First-principles data

HSE06 predicts that Rb₂SnH₆ (No. 164) has a cell volume (Z = 1) of 147.3 Å³ and a volume per atom of 16.37 Å³.
PBEsol predicts that Sn₂GeSiO₈ (No. 82) has a unit cell volume of 242.1 Å³, a number of atoms in the cell of 24 and a volume per atom of 10.09 Å³.
PBEsol gives La₆Ti₃O₂ (No. 139) a volume of the conventional unit cell (Z = 2) of 540.6 Å³.
r2SCAN+rVV10 gives paraelectric antimony sulfoiodide a unit cell volume (Z = 4) of 360.8 Å³.
SevenNet-0 (machine-learned potential) predicts that NbZr2C2 (Immm) has a volume of the unit cell of 149.1 Å³ and a number of formula units Z of 2.
PBEsol predicts that SrCaCu2Al6 (Amm2) has a cell volume (20 atoms) of 384.6 Å³.
r2SCAN+rVV10 gives Sr(OH)₂ (strontium hydroxide) (No. 164) a conventional cell volume (Z = 1) of 62.20 Å³ and a volume per atom of 12.44 Å³.
r2SCAN+rVV10 gives PdW₇Se₁₆ (No. 1) a unit cell volume (Z = 1) of 504.7 Å³.
PBEsol gives B1 strontium sulfide a cell volume of 213.5 Å³ and a number of atoms in the cell of 8.
HSEsol predicts that Mg₃Hg₂Se₅ (No. 119) has a unit-cell volume (20 atoms) of 537.2 Å³.
r2SCAN gives NaAl11O17 (P63/mmc) a unit cell volume of 611.3 Å³ and a number of formula units Z of 2.
TM gives PdCd (No. 221) a volume of the conventional unit cell of 33.50 Å³ and a number of atoms in the cell of 2.
PBEsol gives perovskite gadolinium scandate a cell volume V of 246.0 Å³ and a number of atoms in the cell of 20.
r2SCAN predicts that SmBi2O4Cl (P4/mmm) has a volume of the unit cell (8 atoms) of 137.5 Å³.
LDA gives SiGe₅Sb₈ (No. 6) a conventional cell volume of 447.0 Å³, a number of formula units Z of 1 and a volume per atom of 31.93 Å³.
r2SCAN predicts that ZnTe (zinc telluride) has a unit cell volume (8 atoms) of 228.5 Å³ and a volume per atom of 28.56 Å³.